According to GGA-PBE, the (10-10) surface of TiO [P-62m] (11.4 Å film) has a density of electronic states g(E) within roughly 0.2 eV on either side of the Fermi level of 0.565 states/eV per atom. According to r2SCAN+rVV10, the lithium zinc gold oxide LiZnAuO$_2$ [R3m, No. 160] has an E$_f$ of -1.25 eV per atom. According to r2SCAN meta-GGA, NiAs-type SnCu [P63/mmc] (at 6 GPa) has a lowest optical-branch frequency at the BZ center (negative for an imaginary mode) of 125.4 1/cm. According to GGA-PBEsol, RbScS2 [R-3m] has a polycrystalline shear modulus in the Voigt-Reuss-Hill approximation of 32.28 GPa, a Young's modulus E in the Hill approximation of 80.26 GPa, an elastic stiffness constant C$_{11}$ of 96.36 GPa, an elastic stiffness constant C$_{12}$ of 27.62 GPa and an elastic stiffness constant C$_{13}$ of 29.37 GPa. At the GGA-PBE level, the Sc-Ni-Sn compound Sc$_2$Ni$_2$Sn [P4/mbm, No. 127] shows a bulk modulus B of 103 GPa. At the r2SCAN meta-GGA level, the Co-Pd-Pt compound Co$_2$PdPt$_2$ [P4$_1$2$_1$2, No. 92] shows a total magnetic moment per atom of 1.07 μB per atom. According to VASP (PBEsol), GaP, doped with 10^19.3 cm⁻³ Be, grown at 1000 °C with anion share 0.5 and 10^−1 bar of hydrogen, annealed at 475 °C has a log₁₀ of the valence-band hole concentration in cm⁻³ of 19.30 and a solute supersaturation Δμ of -0.600 eV. According to PBE+D3, cubic K$_3$Bi [Fm$\bar{3}$m, No. 225] has a calculated minimum vertical band gap of 0.270 eV. At the r2SCAN meta-GGA level, Pd7As2Te2 [Imm2] shows a total magnetic moment per atom of 0.00 μB per atom. According to HSE06 hybrid DFT, Rb2Cd2O3 [P21/c] has a calculated bandgap energy of 1.95 eV. At the r2SCAN meta-GGA level, δ-WN [P-6m2] shows a ρλ perpendicular to the c-axis of 5.334 10⁻¹⁶ Ω m² and a ρλ product along [001] of 5.029 10⁻¹⁶ Ω m². At the r2SCAN meta-GGA level, UFe3B2 [P6/mmm] shows a maximum local magnetic moment of 1.97 μB, a J$_s$ of 0.22 T, an absolute spin polarisation at the Fermi level of 59 % and an energy change from FM to the most stable non-FM ordering of -26 meV per magnetic atom. According to r2SCAN+D4, BOF [Pca2$_1$, No. 29] has a mass density of 2.75 g/cm^3 and a formation energy with respect to competing phases of -15 meV atom⁻¹. At the r2SCAN meta-GGA level, MnGeIrO$_6$ [P$\bar{4}$2$_1$m, No. 113] shows a maximum local magnetic moment of 2.45 μB, a J$_s$ of 0.00 T and an energy change from FM to the most stable non-FM ordering of -43 meV per magnetic atom. According to r2SCAN meta-GGA, RbAuS2 [Pmmm] has a mass density of 5.09 g/cm^3, a formation energy with respect to competing phases of 10 meV atom⁻¹ and a cohesive energy per atom of 3.20 eV per atom. At the PET-OMAD-S (machine-learned potential) level, In$_2$NP [P$\bar{4}$m2, No. 115] shows a bulk modulus B of 91 GPa.